When Zn4SnPbGe2As8 (C2) is calculated with DFT-PBEsol, the unit cell volume is 768.6 Å³ and the number of atoms in the cell is 32.

When uvarovite (Ca3Cr2Si3O12) is calculated with PBE0, the volume of the conventional unit cell (Z = 8) is 1728 Å³.

When BaUON2 (P4/mmm) is calculated with DFT-r2SCAN, the unit-cell volume is 80.85 Å³, the number of formula units Z is 1 and the volume per atom is 16.17 Å³.

When intermetallic Nb8V (I4/mmm) is calculated with GFN1-xTB (tight binding), the volume of the unit cell is 319.9 Å³ and the number of formula units Z is 2.

We ran mBEEF on Sc4Ga2CN (P-3m1) and found that its unit cell volume is 133.7 Å³ and its number of formula units Z is 1.

We ran DFT-r2SCAN on intermetallic WMoIrPt (Pmmm) and found that its volume of the unit cell is 59.93 Å³, its number of atoms in the cell is 4 and its volume per atom is 14.98 Å³.

When barium lead chloride (BaPbCl6) (R-3m) is calculated with DFT-PBEsol, the cell volume (hexagonal axes) is 675.5 Å³ and the number of formula units Z is 3.

We ran AM05 on intermetallic FeSn8 (P-62m) and found that its unit cell volume (9 atoms) is 218.0 Å³ and its volume per atom is 24.22 Å³.

We ran DFT-r2SCAN on intermetallic Tm3Lu3AuBi2 (P-62m) and found that its unit cell volume is 242.2 Å³ and its number of formula units Z is 1.

We ran MACE-MPA-0 (machine-learned potential) on lanthanum nickel silicide (LaNiSi2) (R-3m) and found that its cell volume (hexagonal axes) is 218.8 Å³, its number of formula units Z is 3 and its volume per atom is 18.23 Å³.

We ran B3LYP on Cu16Zn8ThGe7S32 (Cm) and found that its cell volume V is 2572 Å³ and its number of formula units Z is 2.

When intermetallic IrRh2Pt (I-4m2) is calculated with HSEsol, the conventional cell volume (Z = 2) is 109.4 Å³.

We ran MACE-MPA-0 (machine-learned potential) on Pd4SeS7 (R3) and found that its unit cell volume (hexagonal axes) is 641.1 Å³ and its number of formula units Z is 3.

We ran r2SCAN+rVV10 on Na2Al2Te3S (C2) and found that its volume of the unit cell is 476.2 Å³, its number of formula units Z is 2 and its volume per atom is 29.76 Å³.

We ran DFT-r2SCAN on CuBiTe2 (R-3m) and found that its unit-cell volume (hexagonal axes, 12 atoms) is 322.9 Å³ and its volume per atom is 26.91 Å³.

When lithium zinc scandium oxide (LiZn2ScO4) (I-42m) is calculated with LDA+U, the volume of the unit cell (16 atoms) is 184.4 Å³.

When BaGdO6I (P312) is calculated with SevenNet-0 (machine-learned potential), the volume of the unit cell is 158.4 Å³ and the number of formula units Z is 1.

We ran DFT-PBEsol on tin cadmium zinc oxide (SnCdZnO3) (P-3m1) and found that its volume of the conventional unit cell (12 atoms) is 152.8 Å³.

When Pu2Br3Cl (C2/m) is calculated with r2SCAN+U, the unit cell volume is 814.1 Å³ and the number of formula units Z is 4.

We ran optB86b-vdW on V4CrNi (P4/mmm) and found that its unit cell volume (6 atoms) is 74.23 Å³.

When Mg2BiPO6 (Cmcm) is calculated with MACE-MPA-0 (machine-learned potential), the conventional cell volume is 511.4 Å³ and the number of atoms in the cell is 40.

We ran DFT-PBEsol on La4BiAs2Te (P2/m) and found that its conventional cell volume (Z = 1) is 248.5 Å³ and its volume per atom is 31.07 Å³.

We ran optB88-vdW on FeGa3 (P42/mnm) and found that its unit cell volume (16 atoms) is 258.2 Å³.

When CdPbSeTe (P4/nmm) is calculated with WC, the unit cell volume (8 atoms) is 227.3 Å³.